First-principles data

Within DFT-r2SCAN, monoclinic sodium hexathiohypodiphosphate (C2/m, #12) is found to have a rms displacement at 298 K (Na, a) of 0.153 Å, a rms displacement at 298 K (Na, b) of 0.156 Å, a rms displacement at 298 K (Na, c) of 0.148 Å, a rms displacement at 298 K (P, a) of 0.106 Å, a rms displacement at 298 K (P, b) of 0.103 Å and a rms displacement at 298 K (P, c) of 0.102 Å.

monoclinic CaLaMgAl2Si3O12(OH) (P2_1/m, #11) was studied in DFT-r2SCAN, where its rms displacement at 298 K (Mg, a) equals 0.070 Å, its rms displacement at 298 K (Mg, b) equals 0.079 Å, its rms displacement at 298 K (Mg, c) equals 0.076 Å, its rms displacement at 298 K (Al, a) equals 0.064 Å, its rms displacement at 298 K (Al, b) equals 0.056 Å and its rms displacement at 298 K (Al, c) equals 0.067 Å.

CuAlF6 (R-3) was studied in DFT-r2SCAN, where its rms displacement at 298 K (Cu, c) equals 0.060 Å, its rms displacement at 298 K (Cu, perpendicular to c) equals 0.062 Å, its rms displacement at 298 K (Al, c) equals 0.063 Å, its rms displacement at 298 K (Al, perpendicular to c) equals 0.066 Å, its rms displacement at 298 K (F, c) equals 0.090 Å and its rms displacement at 298 K (F, perpendicular to c) equals 0.086 Å.

orthorhombic cobaltous sulfate (Pnma, #62) was studied in r²SCAN+U, where its rms displacement at 298 K (O, a) equals 0.095 Å, its rms displacement at 298 K (O, b) equals 0.092 Å and its rms displacement at 298 K (O, c) equals 0.096 Å.